We ran r2SCAN+rVV10 on TlO₃H₃ (R3̄) and found that its cell volume (hexagonal axes) is 819.8 Å³ and its number of atoms in the cell is 84. When Ti₂MoSSe₅ (P3m1) is calculated with rev-vdW-DF2, the volume of the conventional unit cell (9 atoms) is 184.1 Å³ and the volume per atom is 20.45 Å³. When Al₅NbTa₂ (I4/mmm) is calculated with optB88-vdW, the cell volume V is 266.9 Å³ and the number of formula units Z is 2. When IrPb2 (Fm-3m) is calculated with BEEF-vdW, the volume of the unit cell is 309.8 Å³ and the number of formula units Z is 4. We ran r2SCAN+rVV10 on ThCs₂Br₂Cl₄ (C2/m) and found that its cell volume (Z = 2) is 619.4 Å³. We ran r²SCAN on GaZnAgS₃ (Cm) and found that its unit cell volume (12 atoms) is 250.4 Å³. When Sr2AlNbO6 (Fm-3m) is calculated with SevenNet-l3i5 (machine-learned potential), the volume of the unit cell is 489.5 Å³ and the number of atoms in the cell is 40. We ran r2SCAN+rVV10 on IrCuCs₂Br₆ (Fm3̄m) and found that its volume of the unit cell is 1120 Å³ and its number of formula units Z is 4. When SnSrF₆ (R3̄) is calculated with r²SCAN, the cell volume V (hexagonal axes, 24 atoms) is 489.1 Å³. When Ga2Sc2AlN5 (R3m) is calculated with PBEsol, the unit cell volume (hexagonal axes) is 296.7 Å³ and the number of formula units Z is 3. We ran r²SCAN on AuPdNi (P4/nmm) and found that its unit-cell volume (Z = 2) is 86.34 Å³. When CuO (F4̄3m) is calculated with HSE06, the cell volume is 89.69 Å³ and the number of atoms in the cell is 8. We ran PET-OMat-S (machine-learned potential) on SnCdNa₂ (P6₃/mmc) and found that its unit-cell volume is 228.7 Å³ and its number of atoms in the cell is 8. When CuPt₂Ni₅ (I4/mmm) is calculated with r²SCAN, the unit cell volume (Z = 2) is 191.7 Å³. We ran PBEsol on Au₄ScZr₃ (I4mm) and found that its cell volume (16 atoms) is 308.3 Å³ and its volume per atom is 19.27 Å³. When silver subfluoride (Ag₂F) is calculated with PBEsol, the unit cell volume (3 atoms) is 43.01 Å³ and the volume per atom is 14.34 Å³. We ran r2SCAN+rVV10 on BeF₂ (I4̄3m) and found that its cell volume is 549.7 Å³ and its number of atoms in the cell is 36. When ErAgSe2 (P212121) is calculated with r²SCAN, the volume of the unit cell (Z = 4) is 389.3 Å³. When Al₄PAs₃ (Amm2) is calculated with PBEsol, the cell volume (16 atoms) is 356.5 Å³. When Sn₂ZnHgP₄ (I4̄) is calculated with PET-OMAD-S (machine-learned potential), the volume of the unit cell is 377.0 Å³ and the number of formula units Z is 2. We ran r²SCAN on AlMnTa (R3̄m) and found that its unit cell volume (hexagonal axes) is 801.4 Å³, its number of formula units Z is 18 and its volume per atom is 14.84 Å³. When Sc₆Sb₅Te (P4/mmm) is calculated with r²SCAN, the unit-cell volume is 305.3 Å³ and the number of formula units Z is 1. We ran r²SCAN on TaTiN₂ (P3̄m1) and found that its cell volume V (Z = 1) is 41.17 Å³ and its volume per atom is 10.29 Å³. We ran r²SCAN on Al₂LiF₇ (C2/c) and found that its volume of the conventional unit cell (40 atoms) is 396.0 Å³.